Computed values

Formula  Symmetry  Theory  Remark  Result
PdRu₂La₅  I4/mcm  r2SCAN  elastically unstable  elastic constant (C11) 75.0 GPa; elastic constant (C12) 51.6 GPa; elastic constant (C13) 38.9 GPa; elastic constant (C33) 59.9 GPa; elastic constant (C44) -6.7 GPa; elastic constant (C66) 10.9 GPa
Rb2Zr21O6N18  P-62m  r2SCAN  -  net magnetic moment 0.00 μB per atom